DFT results

According to r2SCAN, monoclinic Ag₂HgSnS₃Te(010) in Cm, monoclinic (film 4.1 angstroms in thickness) has a surface ionization energy of 6.05 eV.

According to r²SCAN with HSE06 band edges, a Mg-for-La substitution in cubic La₂O₃ (8a site at x = 0, y = 0, z = 0, growth conditions giving the lowest defect formation energy) has a formation energy with Fermi level at valence band top (charge +2) of 1.16 eV, a formation energy with Fermi level at valence band top (charge +1) of 1.86 eV, a formation energy with Fermi level at valence band top (charge 0) of 3.19 eV and a formation energy with Fermi level at valence band top (charge -1) of 4.18 eV.

At the r2SCAN level, tetragonal MoFeNiRh in I4̄m2, tetragonal shows a field gradient Vzz (Mo) of 2.41 ×10²¹ V/m², a field gradient's asymmetry (Mo) of 0.00, a quadrupole coupling size (Mo) of 1.28 MHz, a highest NQR line (Mo) of 0.385 MHz, a field gradient Vzz (Fe) of 2.47 ×10²¹ V/m² and a field gradient's asymmetry (Fe) of 0.00.

At the r2SCAN level, a dilute W dopant in CaF2-type CoSi₂ (remark: it replaces Si; with a chemical potential of -0.25 eV for the replaced atom) shows a heat of solution from its element of 0.74 eV.

At the HSE06 level, the (001) surface of K2PO3F in Pnma (ending in K over 2 O, from the bulk band edges) shows a surface ionization energy of 6.08 eV.

At the r²SCAN+rVV10 level, cubic Zn₃BeTe₄ in P4̄3m, cubic shows a bulk over shear modulus of 1.90, a longitudinal sound speed of 4.06 km/s, a transverse sound speed of 2.26 km/s, a mean sound speed of 2.51 km/s, a Debye temperature of 251 K and a minimum lattice thermal conductivity of 0.54 W/(m K).

According to r²SCAN+rVV10, monoclinic Rb₅SnO₃ in C2/m, monoclinic has a density of 3.56 g/cm³, an energy above competing phases of 16 meV/atom, a cohesive energy of 3.09 eV/atom and a states at Fermi level of 0.12 per eV per atom.

According to r²SCAN+rVV10, rhombohedral CrSiSe₃ in R3̄, rhombohedral (absolute temperature 600 K) has a median speed (heat carriers along the best direction) of 2.4 km/s and a median lifetime (heat carriers along the best direction) of 18 ps.

According to r2SCAN, orthorhombic Li₅ScCl₈ in Cmmm, orthorhombic has a mean electron mass of 7.40 electron masses.

According to r2SCAN, Ba7Pd2In2 in Cmmm has a quadrupole coupling size (In) of 99.2 MHz and a highest NQR line (In) of 15.5 MHz.

According to r2SCAN, orthorhombic FeAl in Imma, orthorhombic has an energy of formation of -0.24 eV per atom. Experimentally, FeAl (B2, Pm-3m) has a formation enthalpy of -12.2 kcal/mol.

According to PBEsol, monoclinic InGaBi₂ in C2/m, monoclinic (+2.4% equibiaxial strain in (001)) has a density of states within about 0.2 eV of the Fermi level of 0.489 states/eV per atom, an energy relative to the unstrained cell of 5.853 meV/atom and a mean in-plane stress, positive in tension of 1.298 GPa.